Computed values

Cu2 In2 Mg1 S5 [C2221], Cu-on-Mg antisite (CuMg) by the study of a defect (r2SCAN, against HSE06's band edges) => ΔEf of the defect at midgap under optimal growth conditions for its formation 0.10 eV
Ge3 Si13 [P1], B incorporated on the Si sublattice (BSi) by the study of a defect (r2SCAN, against HSE06's band edges) => ΔEf of the defect at midgap under optimal growth conditions for its formation 0.69 eV